{"compound": "Y3AlO6", "space_group": "Pnnm, #58", "system": "(001) surface plane", "method": "r2SCAN meta-GGA", "γ_surf [J m-2]": 1.49}
{"compound": "MnPt3O8", "space_group": "R-3m, #166", "system": "(0001) surface plane, top layer 4 O, then MnPt3", "method": "r²SCAN+rVV10", "γ_surf [J m-2]": 0.23}
{"compound": "ScInAl2O6", "space_group": "R3", "system": "(11-20) surface", "method": "r2SCAN meta-GGA", "γ_surf [J m-2]": 1.67}
{"compound": "Pt3Ag5", "space_group": "P4/mmm", "system": "(110) surface, 7.9 Å film", "method": "EAM (force field)", "γ_surf [J m-2]": 1.41}
{"compound": "V3TcB4", "space_group": "Pmm2", "system": "(110) surface", "method": "r2SCAN meta-GGA", "γ_surf [J m-2]": 3.04}
{"compound": "MnPdGa4", "space_group": "I4/mmm, #139", "system": "(110) surface plane", "method": "r2SCAN meta-GGA", "remark": "perhaps lowered by a distortion", "γ_surf [J m-2]": 0.89}
{"compound": "LiPN2", "space_group": "I-42d, #122", "system": "(100) surface plane", "method": "r²SCAN+rVV10", "γ_surf [J m-2]": 2.55}
{"compound": "Nb2WCrC2", "space_group": "P4mm, #99", "system": "(110) surface plane, 8.9 Å slab", "method": "HSE06 hybrid DFT", "remark": "doubtful: it includes the strain energy of another functional's geometry", "γ_surf [J m-2]": 2.41}
{"compound": "AuCu2In4", "space_group": "C2/m, #12", "system": "(100) surface plane, 7.1 Å slab", "method": "r2SCAN meta-GGA", "γ_surf [J m-2]": 0.89}
{"compound": "TaPt2", "space_group": "Pnma, #62", "system": "(010) surface plane", "method": "r2SCAN meta-GGA", "γ_surf [J m-2]": 2.28}
{"compound": "SnGeTe2", "space_group": "Pm", "system": "(010) surface", "method": "r²SCAN+rVV10", "γ_surf [J m-2]": 0.39}
{"compound": "OsIr2", "space_group": "P-3m1, #164", "system": "(01-11) surface plane", "method": "r²SCAN+rVV10", "γ_surf [J m-2]": 3.12}
{"compound": "La2YSc", "space_group": "R3m, #160", "system": "(11-20) surface plane, 5.3 Å slab", "method": "SevenNet-0 (machine-learned potential)", "γ_surf [J m-2]": 0.52}
{"compound": "TmAu2", "space_group": "I4/mmm", "system": "(110) surface, ending in TmAu2 over TmAu2", "method": "r2SCAN meta-GGA", "γ_surf [J m-2]": 1.09}
{"compound": "CaPtSi", "space_group": "Pnma", "system": "(100) surface, ending in Ca over Si", "method": "r2SCAN meta-GGA", "γ_surf [J m-2]": 1.17}
{"compound": "Sr2ScGaO5", "space_group": "Ima2", "system": "(010) surface", "method": "r2SCAN meta-GGA", "γ_surf [J m-2]": 1.27}
{"compound": "BiSb3Se6", "space_group": "P2_1/m, #11", "system": "(10-2) surface plane", "method": "r²SCAN+rVV10", "γ_surf [J m-2]": 0.25}
{"compound": "Cd4HgS4Se", "space_group": "R3m", "system": "(11-20) surface, 4.2 Å film", "method": "PET-OMAD-S (machine-learned potential)", "γ_surf [J m-2]": 0.30}
{"compound": "KCuZrSe3", "space_group": "Cmcm, #63", "system": "(001) surface plane", "method": "r2SCAN meta-GGA", "γ_surf [J m-2]": 0.40}
{"compound": "beta-Ca3Al2N4", "system": "(101) surface plane", "method": "r2SCAN meta-GGA", "γ_surf [J m-2]": 1.17}
{"compound": "W8Sb3As3Se16", "space_group": "P3, #143", "system": "(0001) surface plane", "method": "r²SCAN+D4", "γ_surf [J m-2]": 0.11}
{"compound": "lithium niobite (LiNbO2)", "system": "(0001) surface plane", "method": "r2SCAN meta-GGA", "γ_surf [J m-2]": 1.14}
{"compound": "Ag2CdGeSe3Te", "space_group": "Cm", "system": "(010) surface, 16.8 Å film", "method": "DFT (PBEsol)", "γ_surf [J m-2]": 0.35}
{"compound": "MnNi3Ga", "space_group": "C2/c, #15", "system": "(001) surface plane", "method": "r2SCAN meta-GGA", "γ_surf [J m-2]": 1.74}